Computed values

When HfZrO₄ (I4₁/a) is calculated with r2SCAN, the r2SCAN E_g w/o SOC is 4.87 eV.
We ran r2SCAN on NbHSe₂ (R3m) and found that its r2SCAN E_g w/o SOC is 1.57 eV.
We ran r2SCAN on LiVIrGa (F4̄3m) and found that its r2SCAN E_g w/o SOC is 0.36 eV.
We ran r2SCAN on CsBe₂P₃O₁₀ (C2/c) and found that its r2SCAN E_g w/o SOC is 6.49 eV.
When Cs3VO(CO3)(O2)2 (Cm) is calculated with r2SCAN, the r2SCAN E_g w/o SOC is 2.64 eV.
When FrGaH₄ (P4₂/nmc) is calculated with r2SCAN, the r2SCAN E_g w/o SOC is 5.09 eV.
We ran r2SCAN on Rb₂ZnO₂ (P2₁/c) and found that its r2SCAN E_g w/o SOC is 1.97 eV.
When Mg₂HgCdSe₄ (I4̄2m) is calculated with r2SCAN, the r2SCAN E_g w/o SOC is 1.55 eV.
When Lu2Cu2O2SeS (P4mm) is calculated with r2SCAN, the r2SCAN E_g w/o SOC is 1.66 eV.
When ZnAlON (Pmc2₁) is calculated with r2SCAN, the r2SCAN E_g w/o SOC is 2.48 eV.
When triclinic Sn₂P₂O₇ is calculated with r2SCAN, the r2SCAN E_g w/o SOC is 3.39 eV.
We ran r2SCAN on C₄H₁₂N₄O₆ (C2/c) and found that its r2SCAN E_g w/o SOC is 3.95 eV.
When RbInBiH (R3m) is calculated with r2SCAN, the r2SCAN E_g w/o SOC is 0.31 eV.
When Y₄TeSe₅ (C2/m) is calculated with r2SCAN, the r2SCAN E_g w/o SOC is 0.46 eV.